crystal & space group & system & method & remark & result \\
\hline
Cu2HgSnSe2S2 & C2 & electrons & HSE06+SOC & - & peak thermoelectric power factor per relaxation time at room temperature 1.0 ×10¹⁰ W/(m K² s); peak thermoelectric power factor per relaxation time at 600 K 3.0 ×10¹⁰ W/(m K² s); peak thermoelectric power factor per relaxation time at 900 K 7.7 ×10¹⁰ W/(m K² s) \\
orthorhombic TiGeTe₄ & Cmc2₁ & hole carriers & r2SCAN+SOC & The undoped crystal's own electrons and holes change the coefficient by 10 μV/K or more up to 10¹⁸ per cm³ at 300 K, up to 10¹⁹ at 600 K and up to 10²⁰ at 900 K, and the second set's often at heavier doping and lower temperature too. Those values hang on the gap, and on giving electrons and holes the same relaxation time. r2SCAN usually makes a gap too narrow & peak thermoelectric power factor per relaxation time at room temperature 6.1 ×10¹⁰ W/(m K² s); peak thermoelectric power factor per relaxation time at 600 K 16 ×10¹⁰ W/(m K² s); peak thermoelectric power factor per relaxation time at 900 K 25 ×10¹⁰ W/(m K² s) \\
InSbSe & Cm & electrons & HSE06+SOC & - & peak thermoelectric power factor per relaxation time at room temperature for a thermopower magnitude of 100 μV/K or more 2.1 ×10¹⁰ W/(m K² s); peak thermoelectric power factor per relaxation time at 600 K for a thermopower magnitude of 100 μV/K or more 17 ×10¹⁰ W/(m K² s) \\
usovite (Al₂MgCaBa₂F₁₄) & - & conduction electrons & r2SCAN+SOC & - & peak thermoelectric power factor per relaxation time at room temperature 3.0 ×10¹⁰ W/(m K² s); peak thermoelectric power factor per relaxation time at 600 K 8.3 ×10¹⁰ W/(m K² s); peak thermoelectric power factor per relaxation time at 900 K 14 ×10¹⁰ W/(m K² s) \\
orthorhombic SnScAgS₄ & Imma & hole carriers & HSE06+SOC & - & peak thermoelectric power factor per relaxation time at room temperature 13 ×10¹⁰ W/(m K² s); peak thermoelectric power factor per relaxation time at 600 K 36 ×10¹⁰ W/(m K² s); peak thermoelectric power factor per relaxation time at 900 K 52 ×10¹⁰ W/(m K² s) \\
α-distrontium divanadate & P-1 & conduction electrons & HSE06+SOC & The electrons are so heavy that they may hop rather than move in bands, which the calculation assumes & peak thermoelectric power factor per relaxation time at room temperature 3.9 ×10¹⁰ W/(m K² s); peak thermoelectric power factor per relaxation time at 600 K 4.1 ×10¹⁰ W/(m K² s) \\
Be2SnGeAs4 & I-4 & electrons & r2SCAN+SOC & The undoped crystal's own electrons and holes change the coefficient by 10 μV/K or more up to 10¹⁸ per cm³ at 900 K, and the second set's often at heavier doping and lower temperature too. Those values hang on the gap, and on giving electrons and holes the same relaxation time. r2SCAN usually makes a gap too narrow. HSE06 gives these bands a gap of 1.19 eV & peak thermoelectric power factor per relaxation time at room temperature 8.8 ×10¹⁰ W/(m K² s); peak thermoelectric power factor per relaxation time at 600 K 35 ×10¹⁰ W/(m K² s); peak thermoelectric power factor per relaxation time at 900 K 76 ×10¹⁰ W/(m K² s) \\
trigonal NiNaIO₆ & P312 & hole carriers & r2SCAN+SOC & The holes are so heavy that they may hop rather than move in bands, which the calculation assumes & peak thermoelectric power factor per relaxation time at room temperature 12 ×10¹⁰ W/(m K² s); peak thermoelectric power factor per relaxation time at 600 K 20 ×10¹⁰ W/(m K² s); peak thermoelectric power factor per relaxation time at 900 K 20 ×10¹⁰ W/(m K² s) \\
orthorhombic platinum(IV) fluoride (PtF₄) & Fdd2 & hole carriers & r2SCAN+SOC & The undoped crystal's own electrons and holes change the coefficient by 10 μV/K or more up to 10¹⁸ per cm³ at 900 K, and the second set's often at heavier doping and lower temperature too. Those values hang on the gap, and on giving electrons and holes the same relaxation time. r2SCAN usually makes a gap too narrow. HSE06 gives these bands a gap of 3.33 eV; The holes are so heavy that they may hop rather than move in bands, which the calculation assumes & peak thermoelectric power factor per relaxation time at room temperature 6.9 ×10¹⁰ W/(m K² s); peak thermoelectric power factor per relaxation time at 600 K 8.0 ×10¹⁰ W/(m K² s); peak thermoelectric power factor per relaxation time at 900 K 8.5 ×10¹⁰ W/(m K² s) \\
Li2MoO4 & R-3 & electrons & r2SCAN+SOC & The electrons are so heavy that they may hop rather than move in bands, which the calculation assumes & peak thermoelectric power factor per relaxation time at room temperature 1.8 ×10¹⁰ W/(m K² s); peak thermoelectric power factor per relaxation time at 600 K 2.0 ×10¹⁰ W/(m K² s); peak thermoelectric power factor per relaxation time at 900 K 1.8 ×10¹⁰ W/(m K² s) \\
orthorhombic hafnium sulphate (Hf(SO₄)₂) & Pnma & conduction electrons & HSE06+SOC & - & peak thermoelectric power factor per relaxation time at room temperature 14 ×10¹⁰ W/(m K² s); peak thermoelectric power factor per relaxation time at 600 K 25 ×10¹⁰ W/(m K² s); peak thermoelectric power factor per relaxation time at 900 K 29 ×10¹⁰ W/(m K² s) \\
trigonal SnB₂O₃F₂ & P31m & conduction electrons & r2SCAN+SOC & - & peak thermoelectric power factor per relaxation time at room temperature 14 ×10¹⁰ W/(m K² s); peak thermoelectric power factor per relaxation time at 600 K 33 ×10¹⁰ W/(m K² s); peak thermoelectric power factor per relaxation time at 900 K 45 ×10¹⁰ W/(m K² s) \\
monoclinic ordered PtSe₀.₅S₁.₅ & C2/m & conduction electrons & r2SCAN+SOC & The undoped crystal's own electrons and holes change the coefficient by 10 μV/K or more up to 10¹⁸ per cm³ at 900 K, and the second set's often at heavier doping and lower temperature too. Those values hang on the gap, and on giving electrons and holes the same relaxation time. r2SCAN usually makes a gap too narrow. HSE06 gives these bands a gap of 1.45 eV & peak thermoelectric power factor per relaxation time at room temperature for a thermopower magnitude of 100 μV/K or more 21 ×10¹⁰ W/(m K² s) \\
orthorhombic barium dioxide (BaO₂) & Cmce & conduction electrons & HSE06+SOC & - & peak thermoelectric power factor per relaxation time at room temperature 7.4 ×10¹⁰ W/(m K² s); peak thermoelectric power factor per relaxation time at 600 K 14 ×10¹⁰ W/(m K² s); peak thermoelectric power factor per relaxation time at 900 K 17 ×10¹⁰ W/(m K² s) \\
cubic boron monoarsenide & F-43m & hole carriers & r2SCAN+SOC & - & peak thermoelectric power factor per relaxation time at room temperature for a thermopower magnitude of 100 μV/K or more 7.4 ×10¹⁰ W/(m K² s); peak thermoelectric power factor per relaxation time at 600 K for a thermopower magnitude of 100 μV/K or more 30 ×10¹⁰ W/(m K² s) \\
monoclinic trizinc diarsenate (Zn₃(AsO₄)₂) & P2₁/c & hole carriers & HSE06+SOC & - & peak thermoelectric power factor per relaxation time at room temperature 6.8 ×10¹⁰ W/(m K² s); peak thermoelectric power factor per relaxation time at 600 K 12 ×10¹⁰ W/(m K² s); peak thermoelectric power factor per relaxation time at 900 K 13 ×10¹⁰ W/(m K² s) \\
orthorhombic GaLaBaO₄ & P2₁2₁2₁ & conduction electrons & r2SCAN+SOC & - & peak thermoelectric power factor per relaxation time at room temperature 8.7 ×10¹⁰ W/(m K² s); peak thermoelectric power factor per relaxation time at 600 K 19 ×10¹⁰ W/(m K² s); peak thermoelectric power factor per relaxation time at 900 K 23 ×10¹⁰ W/(m K² s) \\
Ag3Ga(PO4)2 & C2/m & electrons & r2SCAN+SOC & - & peak thermoelectric power factor per relaxation time at room temperature 3.0 ×10¹⁰ W/(m K² s); peak thermoelectric power factor per relaxation time at 600 K 8.1 ×10¹⁰ W/(m K² s); peak thermoelectric power factor per relaxation time at 900 K 14 ×10¹⁰ W/(m K² s) \\
CaAgSb & Pnma & holes & r2SCAN+SOC & The undoped crystal's own electrons and holes change the coefficient by 10 μV/K or more up to 10¹⁸ per cm³ at 300 K, up to 10¹⁹ at 600 K and up to 10¹⁹ at 900 K, and the second set's often at heavier doping and lower temperature too. Those values hang on the gap, and on giving electrons and holes the same relaxation time. r2SCAN usually makes a gap too narrow. HSE06 gives these bands a gap of 0.33 eV & peak thermoelectric power factor per relaxation time at room temperature 2.0 ×10¹⁰ W/(m K² s); peak thermoelectric power factor per relaxation time at 600 K 6.7 ×10¹⁰ W/(m K² s); peak thermoelectric power factor per relaxation time at 900 K 14 ×10¹⁰ W/(m K² s) \\
BaGa2Te4 & Cccm & holes & HSE06+SOC & - & peak thermoelectric power factor per relaxation time at room temperature 6.4 ×10¹⁰ W/(m K² s); peak thermoelectric power factor per relaxation time at 600 K 19 ×10¹⁰ W/(m K² s); peak thermoelectric power factor per relaxation time at 900 K 31 ×10¹⁰ W/(m K² s) \\
CuAlGeSe4 & I-4 & electrons & HSE06+SOC & - & peak thermoelectric power factor per relaxation time at room temperature 9.5 ×10¹⁰ W/(m K² s); peak thermoelectric power factor per relaxation time at 600 K 25 ×10¹⁰ W/(m K² s); peak thermoelectric power factor per relaxation time at 900 K 41 ×10¹⁰ W/(m K² s) \\
HgGa4As4Se & R3m & holes & r2SCAN+SOC & The undoped crystal's own electrons and holes change the coefficient by 10 μV/K or more up to 10¹⁸ per cm³ at 600 K and up to 10¹⁹ at 900 K, and the second set's often at heavier doping and lower temperature too. Those values, of which some even have their sign reversed, hang on the gap, and on giving electrons and holes the same relaxation time. r2SCAN usually makes a gap too narrow. HSE06 gives these bands a gap of 0.90 eV & peak thermoelectric power factor per relaxation time at room temperature for a thermopower magnitude of 100 μV/K or more 2.9 ×10¹⁰ W/(m K² s) \\
tetragonal Mg₂Ca₂GeSi & P4mm & conduction electrons & HSE06+SOC & - & peak thermoelectric power factor per relaxation time at room temperature 12 ×10¹⁰ W/(m K² s); peak thermoelectric power factor per relaxation time at 600 K 37 ×10¹⁰ W/(m K² s); peak thermoelectric power factor per relaxation time at 900 K 73 ×10¹⁰ W/(m K² s) \\
cubic Sn₃PbTe₄ & Pm-3m & conduction electrons & r2SCAN+SOC & The undoped crystal's own electrons and holes change the coefficient by 10 μV/K or more up to 10¹⁹ per cm³ at 300 K, up to 10²⁰ at 600 K and up to 10²⁰ at 900 K, and the second set's often at heavier doping and lower temperature too. Those values, of which some even have their sign reversed, hang on the overlap, and on giving electrons and holes the same relaxation time. r2SCAN can close a real gap. HSE06 gives these bands no gap & peak thermoelectric power factor per relaxation time at 600 K for a thermopower magnitude of 100 μV/K or more 54 ×10¹⁰ W/(m K² s) \\